Compound, Symmetry, System, Functional, Assured complexity factor of the holes in HSE06, "Least vertical distance from the holes' band to the next, near its edge, in HSE06 [eV]", Contrast between the electrons' and the holes' directions in HSE06, Mean mass of the heavier carrier in HSE06 [mₑ]
BaSrZnN2, P4/mmm, carriers: both, HSE06, 2, 0.13, 32, 1.00